Computed values

* trigonal RbSrRhF$_{6}$ [P312]: LDA volume of the unit cell (Z = 1) 145.8 Å³